PBEsol gives WMo5C6 [Amm2] an electronic density of states near the Fermi level (within about 0.4 eV) of 0.213 states/eV per atom.
r2SCAN predicts that Zn7Al [Fm-3m] has a density of 6.87 g/cm³, a cohesive energy per atom of 1.70 eV per atom and a DOS at the Fermi level of 0.294 per eV per atom.
PBEsol predicts that KI [Fm-3m] has a static dielectric constant κ of 5.5. When KI (Fm-3m) is measured, the static permittivity is 4.94 (cubic, at 2 MHz).
r2SCAN+U gives Cs2KCoF6 [P-1] a density of 4.24 g/cm³.
Boltzmann equation in PBEsol predicts that Zr2Ru3Sb2 [R3m] (temperature: 300) has a PBEsol mean lattice thermal conductivity κL at 300 K of 10.9 W/m·K.
PBEsol, from the optical spectrum gives LiMg4Au5Ge5 [I-4] (wavelength: 633, thickness: 10) an ωp,intra of 5.91 eV.
r2SCAN+rVV10 predicts that Zn(SeCN)2 [I-4] has a cell volume per atom of 19.9 Å^3/atom.
r2SCAN gives TlCrO3 [Pnma] a density of 9.13 g/cm³, an energy relative to competing phases of 146 meV/atom and a cohesive energy per atom of 4.39 eV per atom.